With r2SCAN+rVV10, we obtain for orthorhombic AtBr3Fr4 [Cmmm, #65] a cell volume V of 852.8 Å³, a number of formula units Z of 2 and a volume per atom of 53.30 Å³.

Calculations on monoclinic CoCuTi2 [P21/m, #11] with EAM (force field) yield a cell volume (8 atoms) of 116.2 Å³.

Calculations on BaSr2MgBi2O [I4mm] with HSE yield a cell volume V of 452.8 Å³ and a number of formula units Z of 2.

Calculations on orthorhombic Au2BaGeS4 [I222, #23] with r2SCAN+rVV10 yield a cell volume V of 394.2 Å³ and a number of atoms in the cell of 16.

With r2SCAN+U+rVV10, we obtain for Cu3H2Si4CO14 [P-1] a volume of the unit cell (Z = 1) of 265.7 Å³.

With r2SCAN+D3(BJ), we obtain for trigonal BiO6PSr [P312, #149] a unit cell volume (Z = 1) of 119.4 Å³.

Calculations on monoclinic PS2Sc [Cm, #8] with GGA-PBEsol yield a unit cell volume (Z = 4) of 358.3 Å³.

With DFT-LDA, we obtain for cubic GaMn3 [Pm-3m, #221] a unit cell volume (4 atoms) of 44.22 Å³.

With r²SCAN, we obtain for KNa2Li(SO4)2 [P-3] a volume of the conventional unit cell of 167.9 Å³ and a number of formula units Z of 1.

Calculations on BaSrPI [R3m] with PET-OMAD-S (machine-learned potential) yield a volume of the unit cell (hexagonal axes) of 432.2 Å³, a number of formula units Z of 3 and a volume per atom of 36.02 Å³.

With r²SCAN, we obtain for monoclinic CaN2O2Y3 [C2/m, #12] a unit cell volume (16 atoms) of 227.7 Å³.

Calculations on RbNaO [P4/nmm] with GGA-PBEsol yield a conventional cell volume (Z = 2) of 134.5 Å³ and a volume per atom of 22.42 Å³.

With GGA-PBEsol, we obtain for hexagonal N2WZr [P-6m2, #187] a unit-cell volume (4 atoms) of 50.28 Å³.

Calculations on orthorhombic BaCaCdSb2 [Cmc21, #36] with GGA-PBEsol yield a cell volume V of 640.7 Å³ and a number of atoms in the cell of 20.

Calculations on hexagonal Sc11Y [P6/mmm, #191] with r²SCAN yield a cell volume of 310.9 Å³, a number of atoms in the cell of 12 and a volume per atom of 25.91 Å³.

Calculations on hexagonal AsC2GaTi4 [P-6m2, #187] with r²SCAN yield a unit cell volume (Z = 1) of 107.7 Å³.

With GGA-PBEsol, we obtain for orthorhombic AuCZr2 [Cmcm, #63] a cell volume of 259.3 Å³, a number of atoms in the cell of 16 and a volume per atom of 16.21 Å³.

Calculations on CS2 [P42/mnm] with rVV10 yield a volume of the conventional unit cell of 153.5 Å³, a number of formula units Z of 2 and a volume per atom of 25.58 Å³.

With r²SCAN, we obtain for tetragonal P2Pd2Ra [P4/mmm, #123] a cell volume of 109.5 Å³ and a number of formula units Z of 1.

With PET-OMAD-S (machine-learned potential), we obtain for Pd4B [R-3m] a unit-cell volume (hexagonal axes, 30 atoms) of 403.8 Å³.

Calculations on monoclinic Nb2Ta3Te4 [Cm, #8] with MACE-MPA-0 (machine-learned potential) yield a unit cell volume of 388.0 Å³ and a number of formula units Z of 2.

With r²SCAN, we obtain for Ti2Pd2Ag [P4/mbm] a cell volume (Z = 2) of 163.3 Å³ and a volume per atom of 16.33 Å³.

Calculations on wilkmanite (Ni3Se4) [C2/m, #12] with r²SCAN yield a volume of the conventional unit cell (Z = 2) of 232.3 Å³.

Calculations on orthorhombic Ge3Mg2 [Pnnm, #58] with optB88-vdW yield a unit cell volume (10 atoms) of 212.2 Å³ and a volume per atom of 21.22 Å³.